Computed values

[r2SCAN+rVV10] KC9 (space group No. 166): density = 1.96 g/cm³, energy above competing phases = 15 meV/atom, cohesive energy = 7.06 eV/atom, states at Fermi level = 0.26 per eV per atom